Simulation summary

With PET-MAD-S 1.6+D3(BJ) (machine-learned potential), we obtain for CS₂ in Cmce, no. 64 a conventional cell volume of 302.8 Å³ and a number of atoms in the cell of 12.